orthorhombic Sr2Sn (space group Pnma, orthorhombic) by r²SCAN => mean on site force constant (Sr) 50 N/m, mean on site force constant (Sn) 60 N/m
monoclinic FeAu3O6 (space group C2/m, monoclinic) by r²SCAN+U => mean on site force constant (Fe) 219 N/m, mean on site force constant (Au) 465 N/m, mean on site force constant (O) 254 N/m
tetragonal Cu2MnGaTe4 (space group I-42m, tetragonal) by r²SCAN+rVV10 => mean on site force constant (Cu) 78 N/m, mean on site force constant (Mn) 103 N/m, mean on site force constant (Ga) 117 N/m, mean on site force constant (Te) 121 N/m
BiMgIrO6 (space group P-31c) by r²SCAN => mean on site force constant (Bi) 304 N/m, mean on site force constant (Mg) 90 N/m, mean on site force constant (Ir) 764 N/m, mean on site force constant (O) 200 N/m